According to r²SCAN, Ir12Ru3Mn in P4/mmm, No. 123 has an atomic volume of 14.0 Å³ per atom.

At the PET-OMat-S (machine-learned potential) level, MgCa2SbAs in Cmc2_1, No. 36 shows a lowest optical phonon frequency at Γ (imaginary shown as negative) of 56.45 cm-1, a lattice thermal conductivity at 300 K, averaged over x, y and z of 1.249 W/m·K and an average lattice thermal conductivity of the isotopically pure crystal at 300 K of 1.261 W/m·K.

According to r²SCAN, ZnCuY2 in P4/mmm, No. 123 has an interband contribution to ε2 at 3 eV of 9.8 and an interband contribution to ε2 at 5 eV of 6.1.

According to r²SCAN shifted to the HSE06 gap, TcAcSrN4 in P2_1/m, No. 11 has a n (λ = 589 nm, E nearly ⊥ ab) of 2.51, a refractive index along the b axis at 589 nm of 2.53 and a RI at 589 nm (vibration direction 3° from a) of 2.67.

According to r²SCAN + SOC, valence-band holes in HfYSbO6 in P-31c, No. 163 (remark: The holes are so heavy that they may hop rather than move in bands, which the calculation assumes) has a thermopower at 900 K for a doping level of 1e+18 cm⁻³ of 889 uV/K, a thermopower at 900 K for a doping level of 1e+19 cm⁻³ of 691 uV/K, a thermopower at 900 K for a doping level of 1e+20 cm⁻³ of 493 uV/K and a thermopower at 900 K for a doping level of 1e+21 cm⁻³ of 293 uV/K.

At the r²SCAN+rVV10 with HSE06 band edges level, an Ag antisite on the Cd site (AgCd) in InCd2AgSe4 in I-42m, No. 121 (at the defect's most favorable μ limit) shows a formation energy (EF = Eg/2) of 0.51 eV.

According to PBEsol, InK2RbCl4 in P2/m, No. 10 has an atomic volume of 31.7 Å³ per atom.

According to HSE06, RuLuCa2O6 in P2_1/c, No. 14 has a theoretical direct band gap of 2.62 eV.

According to r²SCAN, AgIn2SbTe2 in Cm has a modulus of elasticity in shear of 16 GPa and a Young's modulus of elasticity of 43 GPa.

At the r²SCAN level, TaBaTeO6 in P-31c, No. 163 shows a magnitude of the O quadrupole coupling constant of 4.73 MHz and a highest NQR transition frequency for O of 1.41 MHz.

According to rMS-RPBEl, D03 Fe3Si has a total magnetic moment per atom of 1.26 μ_B/atom. Measurements on it find a saturation moment per atom of 1.15 μB (D0_3, polycrystal, 300 K, MPMS magnetometry).

According to harmonic phonons (r²SCAN+U, with PBEsol+U's Born charges), Mn3CrP4O16 in P1, No. 1 has a lowest q = 0 optical phonon wavenumber at the r2SCAN+U level (negative for an unstable mode) of 78 cm-1, a r2SCAN+U maximum zone-center phonon frequency without the nonanalytic correction of 1200 cm-1, a r2SCAN+U frequency of the lowest cell-doubling zone-boundary phonon (imaginary modes listed as negative) of 55 cm-1, a frequency of the most unstable phonon mode from r²SCAN+U (negative, or 0 if all modes are stable) of 0 cm-1, an upper limit of the r²SCAN+U phonon spectrum of 1207 cm-1 and a r²SCAN+U mean phonon frequency ⟨ω⟩ of 500 cm-1.